Computed values

compound & symmetry & functional & cell volume [Å³] & number of formula units Z \\
\hline
NbMoNi$_{4}$Al$_{2}$ & P4/mmm & AM05 & 102.0 & 1 \\